r²SCAN gives GaPtRh (Pnma, No. 62) an energy above hull (E_hull) of 0.0 meV/atom, a cohesive energy of 5.20 eV per atom, a total density of states (TDOS) at E_F of 0.51 per eV per atom, a γ_band of 3.60 mJ/(mol K²), a calculated density of 14.24 g/cm3 and a spin-orbit-corrected formation energy per atom of -0.531 eV per atom.
r²SCAN predicts that Sn₃GaTi₅ (P6₃/mcm, No. 193) has an energy above hull (E_hull) of 0.0 meV/atom, a cohesive energy of 4.50 eV per atom, a total density of states (TDOS) at E_F of 0.68 per eV per atom, a γ_band of 14.40 mJ/(mol K²), a calculated density of 6.80 g/cm3 and a spin-orbit-corrected formation energy per atom of -0.493 eV per atom.
r²SCAN gives ZnAu₂ (P6₃/mmc, No. 194) an energy above hull (E_hull) of 14 meV/atom, a cohesive energy of 2.94 eV per atom, a total density of states (TDOS) at E_F of 0.27 per eV per atom, a γ_band of 1.89 mJ/(mol K²), a calculated density of 15.51 g/cm3 and a spin-orbit-corrected formation energy per atom of -0.169 eV per atom.
r²SCAN gives Ga₂Zn₅Cu₅ (R-3m, No. 166) an energy above hull (E_hull) of 65 meV/atom, a cohesive energy of 2.77 eV per atom, a total density of states (TDOS) at E_F of 0.21 per eV per atom, a γ_band of 5.9 mJ/(mol K²) and a calculated density of 7.94 g/cm3.